Simulation summary

NaErO<sub>2</sub> in C2/c, sodium vacancy (VNa), reduced coordinates (0, 0.06, 0.25), position 4e
functional: r2SCAN with HSE06 band edges
remark: further charges may be stable
unpaired electron count at charge 0: 1
unpaired electron count at charge -1: 0.00

NbCo2Ni in R-3m
functional: r2SCAN with spin–orbit coupling
orbital moment per Ni atom (M ∥ c): 0.003 Bohr magnetons
orbital moment μ<sub>L</sub> of Ni for spins parallel to the a axis: 0.000 Bohr magnetons

CoNi<sub>3</sub>Si<sub>4</sub> in Pm, (100) surface plane, top layer half a plane of Si, then 2 Ni
functional: r²SCAN
work function: 4.82 eV

Y4RuSb in C2/c
functional: r²SCAN
EFG V<sub>zz</sub> (Ru): -9.70 ×10²¹ V/m²
η<sub>Q</sub>(Ru): 0.35
absolute value of eQV_zz/h at the ruthenium nucleus: 108 MHz
Ru NQR frequency ν<sub>NQR</sub> (highest line): 31.6 MHz
EFG V<sub>zz</sub> (Sb): 10.4 ×10²¹ V/m²
η<sub>Q</sub>(Sb): 0.16